compound  symmetry  case  theory  remark  result
Nb₅Te₄  I4/m  -  LDA  -  rigidity modulus 50 GPa; Young modulus 130 GPa
Al₂InP₂As  I4̄m2  -  GFN1-xTB (tight binding)  without LO-TO splitting  highest Γ-point phonon frequency 389 cm⁻¹
In₃ZnAsTe₄  P1  -  r²SCAN+rVV10 and r²SCAN  signs depend on the cell's orientation  d21 coefficient -0.2 pC/N; d22 coefficient -0.2 pC/N; d23 coefficient -0.5 pC/N; d24 coefficient 0.5 pC/N; d25 coefficient 2.8 pC/N; d26 coefficient -2.9 pC/N
Ga₂Au₅Ag₄  Pbam  -  r2SCAN  -  heat of formation -0.10 eV atom⁻¹
In₄Rh₂Zr₅  Pbam  point defect v_{Zr}⁰, site 2a at 0 0 0, Zr-rich  r2SCAN  -  energy of formation with atoms fixed at their unrelaxed positions 1.69 eV; total magnetic moment change ΔM 0.0 μB
UMnLi₂Se₄  P2/m  -  r2SCAN  -  valence-band effective DOS at 300 K 1.8e+20 cm^-3; energy separation to the next valence band of the same spin 0.28 eV; separation of the valence-band edges of the two spin channels 1.26 eV
Al₂Ga₂AgY  P3̄m1  -  r2SCAN  -  real part of the dielectric function at 633 nm -1.8; imaginary permittivity ε″ at 633 nm 27
Li₂NaAs  R3m  -  r2SCAN  -  average electron effective mass 0.18 m₀
C15 W₂Hf  Fd3̄m  -  PBEsol  without LO-TO splitting  highest Γ-point phonon frequency 276 cm⁻¹
VTa₂CN₂  Pm  -  MS-PBEl  -  volume per atom 10.9 Å^3/atom
In2Ga5Sb7  I-4m2  Si substituting for Ga (site 1 of 3), 1 in 10  SOGGA  doubtful  substitutional energy 1.09 eV
PuPmK₂O₆  Fm3̄m  -  r2SCAN  -  absolute local spin moment on Pu with SOC included and 4f moments omitted 1.09 μB
Al₈Cu₄Eu  I4/mmm  -  r²SCAN+U  -  average on-site plus induced spin moment μ_s per Eu 7.05 μB
CrHoTeO₆  P3̄1c  -  PBEsol+DMFT at 600 K, paramagnetic  4f moments left out; 4f levels left out  maximum DMFT instantaneous local moment √⟨m_z²⟩ 3.07 μB; largest persistent on-site moment along one axis in the paramagnetic DMFT solution 2.90 μB; DMFT band gap in the paramagnetic phase 2.6 eV
Sn₂ZrBa₃O₉  P3̄m1  -  HSE06  -  optical permittivity ε_opt 4.09; refractive index (RI) 2.02; n_max − n_min 0.001; sub-bandgap reflectance 0.114; electronic polarizability α_e 26.1 Å³ per formula unit
Zn2Si  Fm-3m  +1% biaxial strain in the (001) plane  LDA  -  average DOS within approximately ±0.2 eV of the Fermi level 0.218 states/eV per atom; ⟨v_F⟩ 10.21 10⁵ m/s; energy difference ΔE with respect to the unstrained lattice 1.223 meV atom⁻¹; mean biaxial stress (tension positive) 0.976 GPa
Ni₅Sn  P6̄2m  -  PET-OMat-S (machine-learned potential)  -  heat of formation -0.08 eV atom⁻¹
Mg₃B₇O₁₃Br  F4̄3c  -  r2SCAN  -  energy offset between the first and second valence bands 0.00 eV
VO2F  Cc  -  r2SCAN  without LO-TO splitting  highest Γ-point phonon frequency 1046 cm⁻¹
Zn₆AgCu  Pmm2  -  r2SCAN  -  Fermi-level DOS projected onto Cu 3d orbitals (per eV per Cu atom) 0.062; Fermi-level DOS projected onto Ag 4d orbitals (per eV per Ag atom) 0.035; Fermi-level DOS projected onto Zn 3d orbitals (per eV per Zn atom) 0.005
Al₄Ag₂Sc₃  C2/m  -  r2SCAN  -  interband ε_2 at 0.5 eV 68; interband ε_2 at 0.75 eV 54; interband ε_2 at 1 eV 33; interband ε_2 at 1.25 eV 27; interband ε_2 at 1.5 eV 19; interband ε_2 at 2 eV 13
MgRhPtGa  F-43m  -  r2SCAN  -  interband ε_2 at 3 eV 12; interband ε_2 at 5 eV 6.5
Zr6Co2Ni  Immm  -  r2SCAN  -  volume per atom 18.9 Å^3/atom
Mg2Rh6C  Fm-3m  -  r2SCAN  -  interband ε_2 at 0.5 eV 119; interband ε_2 at 0.75 eV 96; interband ε_2 at 1 eV 63; interband ε_2 at 1.25 eV 33; interband ε_2 at 1.5 eV 24; interband ε_2 at 2 eV 12
Au₃RhHf₂  P4mm  -  HISS  without LO-TO splitting  highest Γ-point phonon frequency 175 cm⁻¹
CoAgCuBr₄  I4̄  -  PBEsol  -  Poisson's ratio from the Hill-averaged bulk and shear moduli 0.322; polycrystalline longitudinal sound velocity 2.380 km/s; polycrystalline transverse sound velocity 1.220 km/s; elastic Debye temperature θ_D 136.8 K
Ni₆La₅  Cmmm  -  r2SCAN  -  bare Drude plasma energy 3.25 eV; smallest eigenvalue of the unscreened plasma frequency tensor 2.17 eV; lowest plasmon frequency 10.56 eV; localized surface plasmon resonance quality factor −ε_1/ε_2 at 633 nm 0.14; solar energy absorption of an opaque layer 39 %; daylight transmission at 10 nm thickness 21 %
PtLa₂Ge₃  Pmm2  -  r2SCAN  -  stiffness matrix element C11 126 GPa; stiffness matrix element C13 48.4 GPa; stiffness matrix element C33 185 GPa
CsBePO₄ (caesium beryllium phosphate)  Pnma  valence-band holes  HSE06 + SOC  -  S at carrier concentration 1e+18 cm⁻³ and T = 300 K 650 μV/K; S at carrier concentration 1e+19 cm⁻³ and T = 300 K 452 μV/K; S at carrier concentration 1e+20 cm⁻³ and T = 300 K 254 μV/K; S at carrier concentration 1e+21 cm⁻³ and T = 300 K 71 μV/K
Pc Ag2ZnSiS4(010) on I4/mmm Cs2HgO2(101)  -  -  r²SCAN+rVV10  -  ideal work of separation 0.189 J/m2; shortest nearest-neighbor distance across the interface 3.59 Å; interface dipole potential step ΔV 0.493 eV
SnTi₂  Pnma  -  r2SCAN  -  maximum spin moment within an atomic sphere 0.64 μB; energy difference E_non-AM − E_AM between the most stable non-altermagnetic and altermagnetic orders -11 meV per magnetic atom
ZnSr₂H₆  P3̄m1  -  r2SCAN  -  principal EFG component V_zz at the Sr site -0.68 ×10²¹ V/m²; strontium electric field gradient (EFG) asymmetry parameter 0.00; magnitude of C_Q(Sr) 5.03 MHz; highest pure quadrupole resonance frequency of strontium 0.839 MHz; principal EFG component V_zz at the Zn site 1.37 ×10²¹ V/m²; zinc electric field gradient (EFG) asymmetry parameter 0.00